Simulation summary

compound	space group	case	method	remark	result	measured
RuNi3Cu2	P3m1	(11-20) face, 6.3 Å film	r2SCAN meta-GGA	-	total magnetic moment per atom 0.52 μ_B/atom	-
SnS	Cmcm	-	r²SCAN+rVV10	-	effective mass of electrons in the layer plane 0.50 mₑ; me* (DOS) 0.75 mₑ; conduction band effective density of states Nc at 300 K 1.6e+19 cm⁻³; spacing of the two lowest CBs 2.15 eV; valence-band hole effective mass 1.4 mₑ; in-plane hole effective mass 2.0 mₑ	SnS (orthorhombic, Pnma): hole mass 0.95 m_e (density-of-states)
C13H8BrN3O	P-1	-	r²SCAN+rVV10	-	distance between the nearest hydrogen and nitrogen atoms 1.03 Å; distance between the nearest carbon and hydrogen atoms 1.08 Å; shortest C–C bond length 1.21 Å; distance between the nearest carbon and oxygen atoms 1.22 Å; distance between the nearest carbon and nitrogen atoms 1.33 Å; distance between the nearest carbon and bromine atoms 1.79 Å	-
HgZn3Se4	P-43m	-	DFT-LDA	-	ρ_calc 6.43 g/cm^3; energy above the convex hull of competing phases 14 meV per atom	-
cubic trivanadium silicide	-	-	r2SCAN meta-GGA	-	vibrational contribution to the free energy at 50 K 44 meV per atom; vibrational contribution to the free energy at 100 K 42 meV per atom; vibrational contribution to the free energy at 200 K 31 meV per atom; vibrational contribution to the free energy at 298 K 10 meV per atom; vibrational contribution to the free energy at 600 K -95 meV per atom; vibrational contribution to the free energy at 1000 K -292 meV per atom	-
NaHfTe2	P-3m1	-	r²SCAN+rVV10	-	density of states at the Fermi level with spin-orbit coupling 0.50 per eV per atom	-
Cs2Zn3Te4	Ibam	(001) surface	r2SCAN meta-GGA	-	surface energy per unit area 0.22 J/m²	-
CsPdF3	Pm-3m	-	r2SCAN meta-GGA	without LO-TO splitting	highest phonon wavenumber at q = 0 (without LO–TO splitting) 369 cm-1	-